DFT results

DFT-r2SCAN run on Y2O2Te [Fddd], at 300 K finished: frequency ω at which the normalized cumulative κL reaches 50% = 62 cm⁻¹, frequency ω at which the normalized cumulative κL reaches 90% = 178 cm⁻¹